Simulation summary

According to r2SCAN meta-GGA, Ho2HgO4 (C2/m) has an elastic tensor component C44 of 37.6 GPa, an elastic tensor component C55 of 59.4 GPa, an elastic tensor component C66 of 68.2 GPa, an elastic tensor component C15 of -36.1 GPa, an elastic tensor component C25 of -26.3 GPa and an elastic tensor component C35 of -2.4 GPa.
At the HSE06 hybrid DFT level, the point defect F(O) in In2TeO6 (P321) (site 6g at 0.13 0.59 0.27) (remark: further charges may be stable) shows a (0/+1) CTL above the VBM of 3.06 eV and a (0/+1) CTL below the CBM of 0.03 eV.
According to r2SCAN+rVV10, SrPb2O2I2 (C2/m) (+2% biaxial strain in the (001) plane) has a V/N of 28.8 Å³/atom.
At the r2SCAN meta-GGA level, TaNbMo2 (P4/mmm) shows an electric field gradient (EFG) V_zz at tantalum nuclei of 0.69 ×10²¹ V/m², an asymmetry parameter η of the Ta EFG tensor of 0.00, a magnitude of C_Q(Ta) of 52.7 MHz, a highest Ta NQR frequency of 11.3 MHz, an electric field gradient (EFG) V_zz at niobium nuclei of -0.42 ×10²¹ V/m² and an asymmetry parameter η of the Nb EFG tensor of 0.00.
According to HSE06 with spin-orbit coupling, Bi15AlO24 (P1) has an offset of the smallest direct gap above the band gap from the HSE06 hybrid functional with spin-orbit interaction of 0.00 eV.
According to r2SCAN meta-GGA, LaCuAs (P6_3/mmc) has an enthalpy of formation of -1.06 eV/atom.
At the PET-OMat-S (machine-learned potential) level, NbTiSi (Fmmm) shows a lowest Γ-point phonon frequency excluding acoustic modes (imaginary reported as negative) of 147.4 cm⁻¹.
At the r2SCAN meta-GGA level, PbGeO3 (Pm-3m) shows a Ge 4p electron count per atom (filled states) of 1.0, a VBM-referenced center of mass of the occupied Ge 4p partial DOS of -5.93 eV, an O 2p electron count per atom (filled states) of 5.0 and a VBM-referenced center of mass of the occupied O 2p partial DOS of -2.90 eV.
At the r2SCAN+rVV10 level, C15H15N3O5S (P-1) shows an electric field gradient (EFG) V_zz at sulfur nuclei of 0.98 ×10²¹ V/m², an asymmetry parameter η of the S EFG tensor of 0.62, a magnitude of C_Q(S) of 1.65 MHz and a highest S NQR frequency of 0.873 MHz.
According to r2SCAN meta-GGA, Sr2TiO(PO4)2 (Cc) has a bulk modulus of 104 GPa.
At the r2SCAN meta-GGA level, Fe6PbGe (P4/mmm) shows a largest local moment of 2.83 μ_B, a μ_0M of 1.73 T, a spin polarization ratio at the Fermi energy (absolute value) of 33 % and an energy of the lowest non-ferromagnetic order relative to the ferromagnetic state of 115 meV per magnetic atom.
At the r2SCAN+U level, Cu2MoO4 (Fddd) shows a density ρ of 4.19 g cm⁻³ and an energy relative to the most stable decomposition products of 76 meV/atom.
According to r2SCAN meta-GGA, CaMg2Au8 (C2/m) has a bulk modulus B_0 of 105 GPa.
At the r2SCAN+SOC level, the (110) surface plane of Ta3Ru4Al (P4/mmm) (8.6 Å film) (remark: doubtful: it includes the strain energy of another functional's geometry) shows a γ_surf of 2.46 J/m^2.
At the DFT-LDA level, kagome Fe3Sn2 (R-3m) shows an enthalpy of formation of 0.06 eV/atom.
At the r2SCAN meta-GGA level, the (001) surface of KTb2CuTe4 (Cmcm) shows a γ_surf of 0.33 J/m^2.
According to HSE06 hybrid DFT, ScSbSe3 (R3m) has a calculated E_gap of 1.10 eV.
At the r2SCAN with HSE06 band edges level, the point defect V(Ca) in CaSi(BO3)2 (R-3) shows a number of unpaired spins in charge state +4 of 0.00, a number of unpaired spins in charge state +3 of 1, a number of unpaired spins in charge state +2 of 0.00, a number of unpaired spins in charge state -1 of 1 and a number of unpaired spins in charge state -2 of 0.00.
At the r2SCAN+rVV10 level, Na6PbI8 (Fm-3m) shows an average Bader volume of Na of 10.2 Å3, an average Bader volume of Pb of 26.5 Å3 and an average Bader volume of I of 54.3 Å3.
According to r2SCAN+rVV10, a WB2(0001) [P6_3/mmc]/CuAlSe2(110) [I-42d] stack (remark: this method failed a lab check: work of separation) has a W_sep of 2.43 J/m^2.
At the r2SCAN meta-GGA level, a configurationally random alloy of Cu2ZnSi0.25Sn0.75S4 (Pmn2_1) shows an average first-neighbour Si–S interatomic distance of 2.17 Å and an average first-neighbour Sn–S interatomic distance of 2.43 Å.
According to optB86b-vdW, Ti6C5S (C2/m) (at 9 GPa) has a density of states within about 0.4 eV of the Fermi energy of 0.302 states/eV per atom.
According to r2SCAN+rVV10, PbZnSSe (P63mc) (at 3 GPa) has a calculated E_gap of 0.69 eV.
According to r2SCAN meta-GGA, Fe2GeS4 (Pnma) has a calculated E_gap of 0.33 eV. As measured, it has a band gap of 1.36 eV (direct).